{"formula": "In4Al3GaSb8", "sg": "I-4m2", "xc": "PET-MAD-S 1.6+D3(BJ) (machine-learned potential)", "cell volume [Å³]": 1009, "number of formula units Z": 2}